First-principles data

At the r2SCAN level, Zn3MnS4 (space group P3m1) shows a Weiss temperature of -691 K.
According to PBEsol+DMFT, neutral antisite Zn on the vanadium sublattice (Zn_V) in VZn7 (space group Fm-3m) (32-atom simulation cell) has a max. long-lived d moment (PM state) of 1.860 μ_B and a max. instantaneous d moment of 2.674 μ_B.
According to r2SCAN with spin–orbit coupling, SrHg2Sn2 (space group C2/m) (remark: The undoped crystal's own electrons and holes change the coefficient by 10 μV/K or more up to 10²¹ per cm³ at 300 K, up to 10²¹ at 600 K and up to 10²¹ at 900 K, and the second set's often at heavier doping and lower temperature too. Those values, of which some even have their sign reversed, hang on the overlap, and on giving electrons and holes the same relaxation time. r2SCAN can close a real gap) has a 300 K undoped thermopower along the axis of third-highest σ of -1 uV/K, a 600 K undoped thermopower along the axis of third-highest σ of -4 uV/K and a 900 K undoped thermopower along the axis of third-highest σ of -4 uV/K.
At the r2SCAN level, NaRhF5 (space group C2/c) shows an EFG tensor eigenvalue Vzz for Na of -0.41 ×10²¹ V/m², a Na quadrupolar asymmetry parameter ηQ of 0.64, an absolute value of eQV_zz/h at the sodium nucleus of 1.03 MHz, a max. NQR freq. (Na) of 0.548 MHz, an EFG tensor eigenvalue Vzz for Rh of -10.4 ×10²¹ V/m² and a Rh quadrupolar asymmetry parameter ηQ of 0.65.
At the r2SCAN+rVV10 level, BiBrCl4 (space group C2/c) shows a Cl 3p-band center vs. VBM (occupied states) of -1.92 eV.
At the r2SCAN+rVV10 with HSE06 band edges level, antisite Ge on the Cu sublattice (GeCu) in stannite-type Cu2CdGeTe4 (in the growth limit that most favours this defect) (remark: further charges may be stable) shows a midgap formation energy of 1.25 eV.
According to r2SCAN, V6Mo5Fe (space group Immm) has a ⟨q_Bader⟩(V) of 0.67 e, a ⟨q_Bader⟩(Mo) of -0.66 e and a ⟨q_Bader⟩(Fe) of -0.75 e.
At the HSE06 level, a substitutional Ni impurity at the Mg site (Ni_Mg) in columbite-type MgV2O6 (remark: further charges may be stable) shows a double donor level (2+/+) above Ev of 0.17 eV, a double donor level (2+/+) below Ec of 3.39 eV, a donor level (+/0) above Ev of 0.39 eV, a donor level (+/0) below Ec of 3.17 eV, an acceptor level (0/−) above Ev of 3.23 eV and an acceptor level (0/−) below Ec of 0.33 eV.